First-principles data

1. LaMg3Ag2 (No. 191): DFT-r2SCAN electronic density of states at the Fermi level N(EF) 0.63 per eV per atom
2. MgAl2Se4 (No. 121): r2SCAN+rVV10 shifted to the HSE06 gap refractive index at 589 nm (E ⊥ c) 2.38, nc(589 nm) 2.36
3. InAlW2O8 (No. 164): r2SCAN+U incompressibility 45 GPa
4. Y2Te4O11 (No. 15): DFT-r2SCAN high-frequency dielectric constant ε∞ 4.38, ε_ionic 17.7, refraction index 2.09, birefringence Δn 0.284, below-gap reflectance 0.125, αel 31.3 Å³ per formula unit
5. SrCa2S3 (Immm), at 600 K: DFT-r2SCAN frequency below which phonons contribute 50% of κL in 100 nm grains 95 cm^-1, frequency below which phonons contribute 90% of κL in 100 nm grains 179 cm^-1
6. Hf6InN (No. 148), As_N, 1 out of 4: PET-MAD-S 1.6 (machine-learned potential) energy of substitution 3.99 eV
7. Sc5NSe4 (No. 87): DFT-r2SCAN elastic stiffness C11 155 GPa, elastic stiffness C12 51.5 GPa, elastic stiffness C13 37.9 GPa, elastic stiffness C33 210 GPa, elastic stiffness C44 45.2 GPa, elastic stiffness C66 42.5 GPa
8. HfMnPt2 (No. 123): DFT-r2SCAN magnitude of ms(Mn) with SOC 3.83 μ_B
9. HfTiPdCu (P4mm): DFT-r2SCAN resistivity ρ at 300 K 20.8 μΩ-cm
10. Ca3NF3 (No. 221): DFT-r2SCAN orientationally averaged effective hole mass (harmonic average) 0.686 m₀, shear modulus (VRH average) 57.22 GPa, Young's modulus (Voigt–Reuss–Hill average) 139.4 GPa, elastic stiffness constant C11 183.0 GPa, elastic stiffness constant C12 32.02 GPa
11. 2H-tantalum disulfide (No. 194), +1.5% [11-20] uniaxial strain: LDA (VWN) near-Fermi-level density of states (DOS, window half-width ≈ 0.2 eV) 0.807 states/eV per atom
12. Rb2TiBr2Cl4 (No. 139): r2SCAN+D3(BJ) average high-frequency dielectric constant 3.445, long-wavelength index of refraction (isotropic average) 1.856, ne − no 0.083
13. WRuCoPd (No. 47): PET-OMat-S (machine-learned potential) incompressibility 243 GPa
14. PbBAsO5 (P31), holes: r2SCAN+SOC absolute Seebeck coefficient S(T = 600 K) at doping level N = 1e+18 cm⁻³ 734 uV/K, absolute Seebeck coefficient S(T = 600 K) at doping level N = 1e+19 cm⁻³ 535 uV/K, absolute Seebeck coefficient S(T = 600 K) at doping level N = 1e+20 cm⁻³ 337 uV/K, absolute Seebeck coefficient S(T = 600 K) at doping level N = 1e+21 cm⁻³ 138 uV/K
15. YNiSn3 (No. 57): DFT-r2SCAN formation energy -0.43 eV per atom
16. MgCd2ZnTe4 (No. 82), Al_Mg: r2SCAN+rVV10 with HSE06 band edges (+1/0) CTL above the VBM 2.12 eV, (+1/0) CTL below the CBM 0.02 eV